DFT results

Compound; Space group; Case; Functional; Result
Ba3Ir2O7; I4/mmm; -; r²SCAN; "Ba 5d partial density of states at the Fermi level per eV per Ba atom 0.072; Ir 5d partial density of states at the Fermi level per eV per Ir atom 1.41; O 2p partial density of states at the Fermi level per eV per O atom 0.27"
Fe2Pd; Fd-3m; -; r²SCAN; "elastic constant C11 251 GPa; elastic constant C12 133 GPa; elastic constant C44 111 GPa"
TiAl3; I4/mmm; -; r²SCAN; "square root of the per-axis mean-square displacement (MSD) of Ti at 298 K 0.060 Å; square root of the per-axis mean-square displacement (MSD) of Al at 298 K 0.073 Å"
CeCoSi2; Cmcm; -; r²SCAN; "Si 3p electron count per atom (filled states) 2.7; mean energy of the filled silicon 3p states measured from the Fermi level -3.23 eV"
rosiaite-type PbSb2O6; -; -; the study of doping limits (r2SCAN, against HSE06's band edges); "n-type dopability limit below the conduction-band minimum (CBM) -0.30 eV; lowest Fermi level attainable by p-type doping, referenced to the VBM 0.10 eV"
Co2FeF6; C2/m; -; r2SCAN+U; "shear modulus 30.6 GPa; E 83.3 GPa; Poisson's ratio σ 0.36; density 4.53 g cm⁻³; modulus of hydrostatic compression 95.3 GPa; universal elastic anisotropy index 0.86"
In4Se3S; R3m; +2% biaxial strain in the (0001) plane; r2SCAN+D3(BJ); lowest zone-center optical phonon frequency (negative if imaginary) 19.52 cm^-1
HfWRu; P21/m; -; r²SCAN; cell volume per atom 16.5 Å^3/atom